Calculations on ilmenite-type TlSbO₃ with r2SCAN+rVV10 yield a unit cell volume (hexagonal axes, 30 atoms) of 516.9 Å³ and a volume per atom of 17.23 Å³.
Calculations on Li₂SrTaNbO₇ [Cmmm] with DFT-PBE yield a unit cell volume of 584.5 Å³, a number of formula units Z of 4 and a volume per atom of 12.18 Å³.
With DFT-HSE06, we obtain for Sc₄Sb₂PSe [P4/mmm] a unit cell volume (Z = 1) of 179.2 Å³ and a volume per atom of 22.41 Å³.
With PET-OMat-S (machine-learned potential), we obtain for HfTaO₄ [P4̄2₁m] a unit cell volume of 148.5 Å³ and a number of formula units Z of 2.
Calculations on WMo₂TiSe₈ [P6̄m2] with PBE+D3(BJ) yield a unit cell volume (Z = 1) of 240.0 Å³ and a volume per atom of 20.00 Å³.
With DFT-r2SCAN, we obtain for Ca2AlO4 [I4/mmm] a unit cell volume (14 atoms) of 160.0 Å³.
Calculations on nickel oxide [F4̄3m] with DFT-PBE (remark: doubtful) yield a unit cell volume of 90.39 Å³ and a number of formula units Z of 4.
With DFT-r2SCAN, we obtain for La₈RhIrPt₂ [P2/m] a unit cell volume of 398.4 Å³ and a number of atoms in the cell of 12.
With DFT-r2SCAN, we obtain for LaTaNbIr₂ [F222] a unit cell volume of 425.3 Å³ and a number of formula units Z of 4.
With DFT (LDA), we obtain for Zr₃In₂Al [P4/mmm] a unit cell volume of 119.3 Å³ and a number of atoms in the cell of 6.
Calculations on CaPd3B [P4mm] with DFT-HSE06 yield a unit cell volume of 78.12 Å³ and a number of formula units Z of 1.
With DFT-PBEsol, we obtain for RuPb2 [P4/mmm] a unit cell volume (3 atoms) of 71.01 Å³.
Calculations on PtAg₃Au₁₂ [P4/mmm] with DFT-r2SCAN yield a unit cell volume (Z = 1) of 276.8 Å³.
Calculations on SiGe [Imm2] with PET-OMat-S (machine-learned potential) yield a unit cell volume of 185.4 Å³ and a number of formula units Z of 4.
Calculations on Si₃C₂Ge [C2] with PET-OMat-S (machine-learned potential) yield a unit cell volume of 326.0 Å³ and a number of formula units Z of 4.
Calculations on MgZrTiO₅ [C2/m] with rigid-ion Morse (force field) yield a unit cell volume (32 atoms) of 408.9 Å³ and a volume per atom of 12.78 Å³.
With DFT (LDA), we obtain for In2Sn2BiSb [P-4m2] a unit cell volume of 187.0 Å³ and a number of atoms in the cell of 6.
Calculations on CaAl₁₁ [I4₁/amd] with DFT-r2SCAN yield a unit cell volume (Z = 4) of 869.8 Å³.
With r2SCAN+D4, we obtain for Bi₂Ge₂TeSe₄ [P3̄m1] a unit cell volume (9 atoms) of 243.5 Å³.
With r2SCAN+SOC, we obtain for Ca4Ir4Ga2SiGe [I4mm] a unit cell volume (24 atoms) of 491.5 Å³.
Calculations on Sc₅Rh₆In [Immm] with DFT-r2SCAN yield a unit cell volume (24 atoms) of 394.8 Å³.
Calculations on LuMnB₄ [Cmmm] with DFT-r2SCAN yield a unit cell volume of 221.5 Å³ and a number of atoms in the cell of 24.
With AM05, we obtain for BaSrBi [Imm2] a unit cell volume of 492.4 Å³, a number of atoms in the cell of 12 and a volume per atom of 41.03 Å³.
Calculations on GeSiO₄ [Pmn2₁] with DFT-PBEsol yield a unit cell volume of 103.7 Å³ and a number of formula units Z of 2.
With r2SCAN+D3(BJ), we obtain for CdIn₂Te₂Se₂ [C2] a unit cell volume (Z = 2) of 449.5 Å³.
Calculations on AgCu₂Al₃ [P3̄m1] with rev-vdW-DF2 yield a unit cell volume of 86.49 Å³ and a number of atoms in the cell of 6.
With PET-MAD-S 1.6 (machine-learned potential), we obtain for ScAl3N4 [Amm2] a unit cell volume of 182.9 Å³, a number of formula units Z of 2 and a volume per atom of 11.43 Å³.
With PET-OMat-S (machine-learned potential), we obtain for In₄AlN₄Sb [R3m] a unit cell volume (hexagonal axes, Z = 3) of 547.6 Å³.
Calculations on Hf₆In₂S [Fm3̄m] with PET-OMAD-S+D3(BJ) (machine-learned potential) yield a unit cell volume of 729.4 Å³ and a number of formula units Z of 4.
With r2SCAN+rVV10, we obtain for La8SnBi3Te4 [R-3m] a unit cell volume (hexagonal axes) of 1683 Å³ and a number of atoms in the cell of 48.
Calculations on aphthitalite (K₃NaS₂O₈) with optB88-vdW yield a unit cell volume of 201.6 Å³ and a number of atoms in the cell of 14.
With r2SCAN+U, we obtain for CaV₄O₉ [P4/n] a unit cell volume of 345.2 Å³ and a number of atoms in the cell of 28.